{"formula": "TiHfN2", "sg": "P-6m2, no. 187", "xc": "DFT-LDA", "volume of the unit cell (4 atoms) [Å³]": 40.66}
{"formula": "Ga9Sr2Li8", "sg": "R-3m, no. 166", "xc": "DFT (r2SCAN)", "volume of the unit cell (hexagonal axes, Z = 3) [Å³]": 1064, "volume per atom [Å³]": 18.66}
{"formula": "Zn2Au4MnLi", "sg": "P4/mmm, no. 123", "xc": "DFT (PBEsol)", "remark": "not the ground state", "volume of the unit cell [Å³]": 120.9, "number of atoms in the cell": 8}
{"formula": "LiNb3O8 (lithium triniobate)", "sg": "P2_1/c, no. 14", "xc": "revPBE+D3", "volume of the unit cell [Å³]": 549.1, "number of formula units Z": 4}
{"formula": "Ga3PAs2", "sg": "P-3m1, no. 164", "xc": "GFN1-xTB (tight binding)", "volume of the unit cell (Z = 1) [Å³]": 115.1, "volume per atom [Å³]": 19.18}
{"formula": "GaKAsH", "sg": "P3m1, no. 156", "xc": "DFT (r2SCAN)", "volume of the unit cell (Z = 1) [Å³]": 84.76}
{"formula": "SnPbSTe", "sg": "R3m, no. 160", "xc": "DFT (PBE)", "volume of the unit cell (hexagonal axes, Z = 3) [Å³]": 360.7}
{"formula": "Fe3Si", "sg": "Pm-3m", "xc": "LAK", "remark": "doubtful", "volume of the unit cell (4 atoms) [Å³]": 49.07}